Simulation summary

GaNaRb2As2 (Ibam); rev-vdW-DF2; average volume per atom: 29.1 Å3/atom